Computed values

NaNi2AtO6 (R3) | r2SCAN+U | unit cell volume (hexagonal axes) 349.5 Å³ | number of atoms in the cell 30 | volume per atom 11.65 Å³
Rb4NaSnWO3F9 (R3m) | r²SCAN | unit cell volume (hexagonal axes, Z = 3) 937.1 Å³
CaB2HfO6 (R-3c) | SevenNet-l3i5 (machine-learned potential) | unit cell volume (hexagonal axes) 697.7 Å³ | number of formula units Z 6
Sm2CuIn3 (Pmm2) | r²SCAN | unit cell volume (6 atoms) 147.1 Å³